Computed values

* In$_{9}$Ru$_{4}$Y$_{11}$ (Cmmm, #65): r²SCAN mean Bader basin volume V$_{Bader}$ of Y 17.1 Å^3, mean Bader basin volume V$_{Bader}$ of Ru 26.8 Å^3, mean Bader basin volume V$_{Bader}$ of In 31.6 Å^3
* CuRhMnMg (I-4m2, #119): r²SCAN mean Bader basin volume V$_{Bader}$ of Mg 5.2 Å^3, mean Bader basin volume V$_{Bader}$ of Mn 12.7 Å^3, mean Bader basin volume V$_{Bader}$ of Rh 22.6 Å^3, mean Bader basin volume V$_{Bader}$ of Cu 16.0 Å^3
* RhCo$_{2}$Nb (P4/mmm, #123): r²SCAN mean Bader basin volume V$_{Bader}$ of Nb 12.2 Å^3, mean Bader basin volume V$_{Bader}$ of Co 11.9 Å^3, mean Bader basin volume V$_{Bader}$ of Rh 16.1 Å^3
* C$_{13}$H$_{15}$O$_{4}$P (P2$_{1}$, #4): r2SCAN+rVV10 mean Bader basin volume V$_{Bader}$ of C 10.2 Å^3, mean Bader basin volume V$_{Bader}$ of H 5.8 Å^3, mean Bader basin volume V$_{Bader}$ of P 3.6 Å^3, mean Bader basin volume V$_{Bader}$ of O 16.8 Å^3
* Pt$_{2}$PdCa$_{3}$ (Cmmm, #65): r²SCAN mean Bader basin volume V$_{Bader}$ of Ca 12.8 Å^3, mean Bader basin volume V$_{Bader}$ of Pd 27.5 Å^3, mean Bader basin volume V$_{Bader}$ of Pt 30.1 Å^3
* Li$_{8}$Sb$_{2}$S (Immm, #71): r²SCAN mean Bader basin volume V$_{Bader}$ of Li 4.0 Å^3, mean Bader basin volume V$_{Bader}$ of Sb 59.9 Å^3, mean Bader basin volume V$_{Bader}$ of S 43.1 Å^3
* InRh$_{2}$Y (P4/mmm, #123): r²SCAN mean Bader basin volume V$_{Bader}$ of Y 13.3 Å^3, mean Bader basin volume V$_{Bader}$ of Rh 20.4 Å^3, mean Bader basin volume V$_{Bader}$ of In 17.4 Å^3
* GaMo$_{2}$Ti (Ama2, #40): r²SCAN mean Bader basin volume V$_{Bader}$ of Ti 10.3 Å^3, mean Bader basin volume V$_{Bader}$ of Mo 17.5 Å^3, mean Bader basin volume V$_{Bader}$ of Ga 15.8 Å^3
* C$_{3}$H$_{7}$MnNO$_{6}$ (Pna2$_{1}$, #33): r2SCAN+U+rVV10 mean Bader basin volume V$_{Bader}$ of N 14.9 Å^3, mean Bader basin volume V$_{Bader}$ of H 4.2 Å^3, mean Bader basin volume V$_{Bader}$ of Mn 10.1 Å^3, mean Bader basin volume V$_{Bader}$ of C 6.0 Å^3, mean Bader basin volume V$_{Bader}$ of O 15.7 Å^3
* Ga$_{3}$PdCa$_{2}$ (P6$_{3}$/mmc, #194): r²SCAN mean Bader basin volume V$_{Bader}$ of Ca 14.0 Å^3, mean Bader basin volume V$_{Bader}$ of Pd 24.1 Å^3, mean Bader basin volume V$_{Bader}$ of Ga 21.5 Å^3
* Sr2Ir4InSb3 (P-4m2): r²SCAN mean Bader basin volume V$_{Bader}$ of Sr 18.1 Å^3, mean Bader basin volume V$_{Bader}$ of Ir 25.0 Å^3, mean Bader basin volume V$_{Bader}$ of In 18.0 Å^3, mean Bader basin volume V$_{Bader}$ of Sb 21.6 Å^3
* GaCuNi$_{2}$ (P4/mmm, #123): r²SCAN mean Bader basin volume V$_{Bader}$ of Ni 11.4 Å^3, mean Bader basin volume V$_{Bader}$ of Cu 11.0 Å^3, mean Bader basin volume V$_{Bader}$ of Ga 11.3 Å^3
* Mn6Ru6Ga3Ge (R-3m): r²SCAN mean Bader basin volume V$_{Bader}$ of Mn 10.9 Å^3, mean Bader basin volume V$_{Bader}$ of Ru 16.7 Å^3, mean Bader basin volume V$_{Bader}$ of Ga 12.2 Å^3, mean Bader basin volume V$_{Bader}$ of Ge 12.7 Å^3
* MnCl$_{2}$·2H$_{2}$O (C2/m, #12): r2SCAN+U+rVV10 mean Bader basin volume V$_{Bader}$ of Mn 10.7 Å^3, mean Bader basin volume V$_{Bader}$ of O 17.9 Å^3, mean Bader basin volume V$_{Bader}$ of H 2.1 Å^3, mean Bader basin volume V$_{Bader}$ of Cl 29.5 Å^3
* C$_{8}$H$_{20}$N$_{4}$P$_{2}$S$_{2}$ (P2$_{1}$/c, #14): r2SCAN+rVV10 mean Bader basin volume V$_{Bader}$ of C 10.9 Å^3, mean Bader basin volume V$_{Bader}$ of H 6.3 Å^3, mean Bader basin volume V$_{Bader}$ of P 6.2 Å^3, mean Bader basin volume V$_{Bader}$ of N 14.3 Å^3, mean Bader basin volume V$_{Bader}$ of S 37.6 Å^3
* C5H9ClI5N5O (P-1): r2SCAN+rVV10 mean Bader basin volume V$_{Bader}$ of C 7.4 Å^3, mean Bader basin volume V$_{Bader}$ of H 3.2 Å^3, mean Bader basin volume V$_{Bader}$ of O 18.8 Å^3, mean Bader basin volume V$_{Bader}$ of N 15.0 Å^3, mean Bader basin volume V$_{Bader}$ of I 45.7 Å^3, mean Bader basin volume V$_{Bader}$ of Cl 36.1 Å^3